Simulation summary

Compound, Symmetry, Case, Functional, Remark, Result
monoclinic BaCrS3, Cm, -, DFT (r2SCAN), -, net magnetic moment μ 0.4 μB per atom
monoclinic PbCO2Cl, C2/m, -2% biaxial strain in the (010) plane, DFT (r2SCAN), -, lowest q = 0 optical phonon frequency ν_opt (minus sign if imaginary) 36.21 cm⁻¹; average high-frequency dielectric constant 4.320; mean long-wavelength refractive index 2.079
orthorhombic calcium azide, Fddd, "carbon atom occupying a nitrogen lattice site (C_N), site 16g at 0.12 0.12 0.5", r2SCAN with HSE06 band edges, further charges may be stable, emission linewidth at 300 K for electron capture by the 0 charge state 0.58 eV
triclinic Bi3RuO7, P-1, -, hybrid DFT (HSE06), -, net magnetic moment μ 0.0 μB per atom
triclinic C16H12N2O6Zn, P-1, -, r2SCAN+rVV10, -, Pugh's ductility index (B/G) 4.02; compressional wave velocity 4.02 km/s; transverse sound velocity 1.74 km/s; Debye-averaged speed of sound 1.96 km/s; Debye temperature TD 270 K; amorphous limit of the lattice thermal conductivity 0.89 W/(m·K)
orthorhombic Na3TlO2, Pnma, -, DFT (r2SCAN), -, static relative permittivity 11
hexagonal GdUH2I4, P-6m2, -, hybrid DFT (HSE06), -, calculated minimum direct band gap 1.66 eV
Li2LaCeSe4, P2/m, -, r2SCAN+rVV10, -, electron effective mass 0.75 m_0
monoclinic LiNiOF2, P21/c, -, r2SCAN+U, -, energy separation to the next valence band of the same spin 0.00 eV
CdMgSSe, R3m, -, mBEEF, -, calculated band-gap energy 2.0 eV
Ca4Pd3Zn, I4/mcm, -, DFT (r2SCAN), -, magnitude of CQ(Zn) 4.19 MHz; highest ν_NQR(Zn) 1.26 MHz
Al2O3 glass, -, "molybdenum atom occupying an aluminum site (Mo_Al), mean over sites", hybrid DFT (HSE06), this method missed its lab check; a learned potential made the glass; only 2 of 6 sites gave a value, "Et − EV, vertical transition 0 → -1 6.26 eV; vertical charge transition level below the CBM, charge 0 to -1 -0.77 eV"
hexagonal Pm3Er (0001) surface, P63/mmc, -, DFT (r2SCAN), -, surface energy per unit area 0.9 J m⁻²
orthorhombic Fe3Rh4Al, Pmmm, -, r2SCAN + SOC, -, total spin magnetisation (μ₀M_spin) 1.44 T
scheelite hafnium germanate, -, -, DFT (r2SCAN), -, formation energy -2.8 eV atom⁻¹
triclinic sodium metaphosphate, P-1, sodium interstitial (Na_i), hybrid DFT (HSE06), further charges may be stable, charge-state transition level (0/1+) referenced to the VBM 6.54 eV; donor ionization energy (0/1+) 0.66 eV
1T-TiS2, P-3m1, interstitial Ti, hybrid DFT (HSE06), further charges may be stable, charge-state transition level (0/1+) referenced to the VBM 0.62 eV; donor ionization energy (0/1+) 0.00 eV
HgIn2Bi, Fm-3m, -, r2SCAN+rVV10, -, N_5d(EF) of Hg in states/(eV·Hg atom) 0.008; N_5s(EF) of In in states/(eV·In atom) 0.11; N_5p(EF) of In in states/(eV·In atom) 0.27; N_6s(EF) of Bi in states/(eV·Bi atom) 0.043; N_6p(EF) of Bi in states/(eV·Bi atom) 0.27
CsRb2Ge2I7, C2/m, -, r2SCAN+rVV10, -, main component Vzz of the EFG tensor at Cs 1.54 ×10²¹ V/m²; asymmetry parameter of the electric field gradient at Cs 0.24; magnitude of CQ(Cs) 0.128 MHz; highest ν_NQR(Cs) 0.027 MHz; main component Vzz of the EFG tensor at Rb -1.14 ×10²¹ V/m²; asymmetry parameter of the electric field gradient at Rb 0.10
KLaPdO3, C2/m, at 300 K, DFT (r2SCAN), -, "median group speed of heat-carrying modes in the direction of best heat conduction 2.5 km/s; median τph (heat carriers, highest-κ direction) 7.5 ps"
orthorhombic FePd5, Cmmm, -, DFT (r2SCAN), -, rigidity modulus 66.1 GPa; elastic modulus 177 GPa; transverse contraction ratio 0.34; crystal density 11.2 g cm⁻³; incompressibility K 185 GPa; AU 1.0
trigonal HfSeS, P3m1, -, r2SCAN+rVV10 shifted to the HSE06 gap, -, calculated E_onset − Eg 1.02 eV; absorption threshold for vertical transitions at α = 10 μm⁻¹ 2.55 eV; direct optical absorption coefficient α at λ = 589 nm 0.00 per μm; limiting efficiency of a 0.5-micrometre-thick solar cell based on the direct absorption spectrum 6.8 %
orthorhombic BaSrCdAs2, Cmc21, -2% biaxial strain in the (001) plane, DFT (PBEsol), -, lowest q = 0 optical phonon frequency ν_opt (minus sign if imaginary) 61.66 cm⁻¹
tetragonal Al2SnS4, I422, -, DD-r2SCANH with spin-orbit coupling, -, calculated band-gap energy 2.5 eV